Simulation summary

## Hf2ZrP (No. 63)
r2SCAN results
resistivity times mean free path along worst axis: 32.9 ×10⁻¹⁶ Ω m²